Simulation summary

an optimally tuned hybrid with spin-orbit coupling gives KNbO$_{2}$ (space group P-6m2) a calculated band gap of 1.8 eV.
HSE06 predicts that H$_{4}$PbNCl$_{3}$ (space group R3) has a calculated band gap of 3.4 eV.
r²SCAN gives ordered Hf$_{0.5}$Ti$_{0.5}$In$_{0.5}$Al$_{0.25}$Ga$_{0.25}$ (space group Pmm2) (periodic 1/1 multilayer) a calculated band gap of 0.0 eV.
HSE06 gives ZrSnO$_{4}$ (space group Cmmm) a calculated band gap of 3.9 eV.
r²SCAN+U gives inverse spinel dicobalt titanate (space group Imma) a calculated band gap of 1.3 eV.
HSE06 gives ZnRhPuO6 (space group P-31c) a calculated band gap of 1.7 eV.
HSE06 gives PuZrN$_{2}$Te (space group P2$_{1}$/m) a calculated band gap of 0.3 eV.
mBJ gives Ga$_{2}$Al$_{2}$BP$_{5}$ (space group R3m) (+1.5% equibiaxial strain in (10-10), other strain components zero) a calculated band gap of 1.5 eV.
HSE06 predicts that ordered Al$_{0.5}$Ga$_{0.5}$SbO$_{4}$ (space group P2) has a calculated band gap of 3.7 eV.
r²SCAN+rVV10 gives Ga$_{4}$GeSb$_{2}$Te (space group I-42m) a calculated band gap of 0.5 eV.
HSE06 gives Dy$_{2}$HfS$_{5}$ (space group Pnma) (remark: 4f levels left out) a calculated band gap of 2.0 eV.
HSE06 gives SrSnSSe (space group P4/mmm) (on the lattice of SrPbSSe) a calculated band gap of 0.5 eV.